DFT results

Ag4Zn2Ga in Cmmm by DFT-r2SCAN -> 4d-projected local density of states at the Fermi level per eV per silver atom 0.055, 3d-projected local density of states at the Fermi level per eV per zinc atom 0.008, 4s-projected local density of states at the Fermi level per eV per gallium atom 0.066, 4p-projected local density of states at the Fermi level per eV per gallium atom 0.67
orthorhombic Ba₈IrPd₃ in No. 21 by DFT-r2SCAN -> 5d-projected local density of states at the Fermi level per eV per barium atom 0.57, 5d-projected local density of states at the Fermi level per eV per iridium atom 0.095, 4d-projected local density of states at the Fermi level per eV per palladium atom 0.029